Calculated properties

Zr3Cu3Al2 (space group P-62m) was studied in DFT-r2SCAN, where its energy above the ground-state hull equals 107 meV/atom, its crystal binding energy relative to isolated atoms equals 4.78 eV/atom, its electronic density of states at the Fermi level N(EF) equals 0.80 per eV per atom, its bare electronic specific heat coefficient γ equals 15.12 mJ/(mol K²) and its theoretical density equals 6.29 g/cc.
Within r2SCAN, quasi-harmonic to first order, at constant pressure, with the electrons' part, if any, tetragonal AgZn₂AlTe₄ (space group No. 121) is found to have a constant-pressure heat capacity Cp at 300 K computed with the r2SCAN functional of 192.0 J/(mol K).
Within DFT-r2SCAN, orthorhombic Zr₆Fe₂Cu (space group No. 71) is found to have an energy above the ground-state hull of 140 meV/atom, a crystal binding energy relative to isolated atoms of 5.23 eV/atom, an electronic density of states at the Fermi level N(EF) of 0.78 per eV per atom, a bare electronic specific heat coefficient γ of 16.56 mJ/(mol K²) and a theoretical density of 6.92 g/cc.
Sr4SbAsO (space group I4mm) was studied in r2SCAN+rVV10, where its vib. entropy (50 K) equals 40.6 J/(mol K), its vib. entropy (100 K) equals 111.3 J/(mol K), its vib. entropy (200 K) equals 210.7 J/(mol K), its vib. entropy (298 K) equals 275.8 J/(mol K), its vib. entropy (600 K) equals 394.1 J/(mol K) and its vib. entropy (1000 K) equals 482.3 J/(mol K).
Hf4ZrNi5 (space group P4/mmm) was studied in PBEsol+DMFT, where its Sommerfeld parameter γ equals 23.40 mJ/(mol K²).
Experiment gives Ti (P63/mmc) a Sommerfeld coefficient of 3.3 mJ/(mol K²) (low temperature). Experiment gives Ti (hcp, P63/mmc) a cohesive energy of 468.92 kJ/mol, or 4.86 eV per atom. Experiment gives Ti (α, hexagonal, P63/mmc) a density of 4.5 g/cm³. Within DFT-r2SCAN, omega-phase Ti is found to have an energy above the ground-state hull of 0.0 meV/atom, a crystal binding energy relative to isolated atoms of 4.69 eV/atom, an electronic density of states at the Fermi level N(EF) of 0.72 per eV per atom, a bare electronic specific heat coefficient γ of 1.69 mJ/(mol K²) and a theoretical density of 4.64 g/cc.
Within DFT-r2SCAN, tetragonal Y₄Mg₃Ni (space group No. 123) is found to have an energy above the ground-state hull of 37 meV/atom, a crystal binding energy relative to isolated atoms of 3.43 eV/atom, an electronic density of states at the Fermi level N(EF) of 0.78 per eV per atom, a bare electronic specific heat coefficient γ of 14.80 mJ/(mol K²) and a theoretical density of 3.99 g/cc.
monoclinic TiRhSn (space group No. 8) was studied in DFT-r2SCAN, where its heat capacity Cv at 50 K equals 18.0 J/(mol K), its heat capacity Cv at 100 K equals 45.0 J/(mol K), its heat capacity Cv at 200 K equals 64.8 J/(mol K), its heat capacity Cv at 298 K equals 69.9 J/(mol K), its heat capacity Cv at 600 K equals 73.5 J/(mol K) and its heat capacity Cv at 1000 K equals 74.4 J/(mol K).